[DFT-r2SCAN] Au4InSn12 [No. 204]: states at the Fermi level = 0.44 per eV per atom
[DFT-PBEsol] zinc-blende CuO, -2.4% uniaxial strain along [110]: lowest optical phonon at the zone centre (negative if imaginary) = 324.8 cm⁻¹
[r2SCAN+rVV10 shifted to the HSE06 gap] C22H16N2O12 [No. 2]: refractive index at long wavelengths = 1.77, electronic permittivity = 3.12, refractive index at 589 nm = 1.81, birefringence at long wavelengths = 0.414, birefringence at 589 nm = 0.457, Abbe number = 25
[r2SCAN + SOC] KNa2O(OH) [No. 107]: valence spin splitting = 0.00 meV, conduction spin splitting = 0.00 meV
[r2SCAN+rVV10 shifted to the HSE06 gap] NaSrInBr4 [Imma]: refractive index at long wavelengths = 1.87, electronic permittivity = 3.50, refractive index at 589 nm = 1.94, birefringence at long wavelengths = 0.046, birefringence at 589 nm = 0.042, Abbe number = 16
[PET-OMat-S (machine-learned potential)] V6NiPt [No. 200]: lowest optical phonon at the zone centre (negative if imaginary) = 130.0 cm⁻¹
[DFT-r2SCAN] La4RuIr [No. 15]: colour CIELAB (L*) = 75, colour CIELAB (a*) = 1, colour CIELAB (b*) = 2, colour CIELAB (C*) = 2
[r2SCAN+rVV10 with HSE06 band edges] Pm-3m CsPbCl3(110) on Pnma Na2S5(110): valence offset (film less substrate) = 0.32 eV
[DFT-r2SCAN] Cs4RhO4 [No. 12]: formation energy = -1.3 eV/atom
[DFT-r2SCAN] Ca2RuGa2 [No. 71]: interband ε2 (0.5 eV) = 27, interband ε2 (0.75 eV) = 25, interband ε2 (1 eV) = 21, interband ε2 (1.25 eV) = 29, interband ε2 (1.5 eV) = 22, interband ε2 (2 eV) = 13
[DFT-r2SCAN] SrYCuSe3 [No. 63] (remark: elastically unstable): elastic constant (C11) = 119 GPa, elastic constant (C12) = 34.1 GPa, elastic constant (C13) = 22.0 GPa, elastic constant (C22) = 78.5 GPa, elastic constant (C23) = 30.3 GPa, elastic constant (C33) = 98.3 GPa
[DFT-r2SCAN] Ni3InTe2 [No. 139]: electrons per atom (filled shells, Ni 3d) = 8.9, band centre from the Fermi level (filled shells, Ni 3d) = -2.10 eV, electrons per atom (filled shells, In 5s) = 1.5, band centre from the Fermi level (filled shells, In 5s) = -5.17 eV, electrons per atom (filled shells, In 5p) = 1.8, electrons per atom (filled shells, Te 5s) = 1.8
[DFT-r2SCAN] Ca2Rh3PdSn4 [No. 115]: reflectance (450 nm) = 44 %, reflectance (550 nm) = 56 %, reflectance (633 nm) = 62 %, reflectance (650 nm) = 64 %
[r2SCAN+rVV10] TaPtTe5 [No. 63]: elastic constant (C11) = 104 GPa, elastic constant (C12) = 10.4 GPa, elastic constant (C13) = 32.0 GPa, elastic constant (C22) = 35.2 GPa, elastic constant (C23) = 17.1 GPa, elastic constant (C33) = 146 GPa
[DFT-r2SCAN] amorphous Co45Fe36Y19 (remark: a learned potential made the glass): density = 7.046 g/cm³, formation energy = 0.032 eV/atom
[r2SCAN+rVV10] PmOI [No. 129]: distance to the next valence band = 0.00 eV
[DFT-r2SCAN] LaOBr [No. 129], at 300 K: median free path (heat carriers) = 20 nm, median speed (heat carriers) = 2.4 km/s, median lifetime (heat carriers) = 8.3 ps
[DFT-r2SCAN] Ba2Mg12Si7 [No. 174]: formation energy = -0.3 eV/atom
[DFT-r2SCAN] Li3ZnNb4O12 [No. 1]: formation energy = -2.7 eV/atom
[DFT-HSE06] LiPaSnS4 [No. 74]: calculated band gap = 1.4 eV
[DFT-r2SCAN] ScIrGa4 [No. 63], 193Ir Mössbauer spectroscopy: isomer shift against Ir metal (Ir) = 0.49 mm/s
[PBEsol+DMFT] (101)-oriented Sr3Co2O4Cl2 surface [No. 139], 7.6 Å film: largest lasting moment of a d shell in the paramagnet = 2.872 μB, largest instantaneous moment of a d shell = 2.904 μB
[DFT-r2SCAN] MgCu2SiSe4 [No. 121]: lowest optical phonon at the zone centre (negative if imaginary) = 60.81 cm⁻¹
[DFT-r2SCAN] MgSiF6 [No. 148]: electrons per atom (filled shells, Si 3p) = 0.6, band centre from the valence band top (filled shells, Si 3p) = -4.25 eV, electrons per atom (filled shells, F 2p) = 5.7, band centre from the valence band top (filled shells, F 2p) = -1.93 eV